First-principles data

CdSnO3 [R-3c], +2% biaxial strain in the (0001) plane
functional: DFT-r2SCAN
median energy of optical transitions: 8.149 eV
direction-averaged in-plane stress σip (positive for tension): 7.084 GPa

Sc4S [R-3m]
functional: DFT (LDA)
frequency of the lowest Γ-point optical mode (negative values denote imaginary frequencies): 77.29 cm⁻¹